First-principles data

When orthorhombic As2Sc3Se in Immm is calculated with G0W0 from r2SCAN, the G0W0 electron lifetime at 2 eV is 3.8 fs, the G₀W₀ IMFP for 2 eV electrons is 0.8 nm, the G₀W₀ IMFP for 5 eV electrons is 0.7 nm, the G0W0 quasiparticle lifetime of holes 2 eV below the Fermi level is 16.4 fs and the hole IMFP at 2 eV (G0W0) is 6.7 nm. We ran G0W0 from r2SCAN on hexagonal ordered Ta0.5Nb0.5N in P-6 (start: r²SCAN) and found that its G0W0 electron lifetime at 2 eV is 15.3 fs, its G₀W₀ IMFP for 2 eV electrons is 4.6 nm, its G0W0 quasiparticle lifetime of holes 2 eV below the Fermi level is 18.3 fs, its hole IMFP at 2 eV (G0W0) is 5.7 nm and its G₀W₀ IMFP for 5 eV electrons is 0.7 nm. We ran G0W0 from r2SCAN on tetragonal BaCo2N2 in I4/mcm and found that its G0W0 electron lifetime at 2 eV is 5.6 fs, its G₀W₀ IMFP for 2 eV electrons is 1.9 nm, its G₀W₀ IMFP for 5 eV electrons is 0.9 nm, its G0W0 quasiparticle lifetime of holes 2 eV below the Fermi level is 4.5 fs and its hole IMFP at 2 eV (G0W0) is 0.6 nm. When trigonal In3Ir2 in P-3m1 is calculated with G0W0 from r2SCAN, the G0W0 electron lifetime at 2 eV is 8.2 fs, the G₀W₀ IMFP for 2 eV electrons is 5.8 nm, the G₀W₀ IMFP for 5 eV electrons is 2.64 nm, the G0W0 quasiparticle lifetime of holes 2 eV below the Fermi level is 3.8 fs and the hole IMFP at 2 eV (G0W0) is 1.0 nm.